Simulation summary

Calculations on CdZn₂TeO₆ (No. 146) with GGA-PBEsol yield a unit cell volume (hexagonal axes) of 347.2 Å³ and a number of formula units Z of 3.
With r²SCAN, we obtain for YPt2In2 (P-3m1) a cell volume V (5 atoms) of 108.5 Å³.
With r²SCAN, we obtain for yttrium indium silicide (Y₁₆InSi₁₁) (No. 81) a cell volume V (Z = 1) of 690.5 Å³.
Calculations on Al₃In₂BN₆ (No. 156) with GGA-PBE yield a volume of the unit cell of 139.2 Å³ and a number of formula units Z of 1.
Calculations on CsAuI2 (C2/m) with r2SCAN+rVV10 yield a volume of the conventional unit cell of 333.9 Å³, a number of formula units Z of 2 and a volume per atom of 41.74 Å³.
With r²SCAN, we obtain for ScNa₃Ge₂O₇ (No. 62) a cell volume of 693.7 Å³, a number of formula units Z of 4 and a volume per atom of 13.34 Å³.
With r²SCAN, we obtain for Pb₂SSe (No. 129) a cell volume (8 atoms) of 224.8 Å³.
With r2SCAN+rVV10, we obtain for Ru₂O₆S (No. 2) a cell volume V of 217.4 Å³ and a number of atoms in the cell of 18.